- beta1-Ni3Si: r²SCAN with the RPA's correction RPA-corrected average energy of a set of vacancies 1.50 eV